crystal  symmetry  theory  result
Fr2NbOF5  I4mm  PBEsol  conventional cell volume (Z = 2) 405.6 Å³
NiSiO3  R-3  rigid-ion Morse (force field)  cell volume (hexagonal axes, Z = 6) 273.6 Å³